- crystalline PtTa in contact with a-Al2O3: r²SCAN (remark: a learned potential made the glass) vacuum work function of the electrode cleaved from the insulator 4.525 eV, work of separation with slabs frozen at the interface geometry 3.518 J m⁻²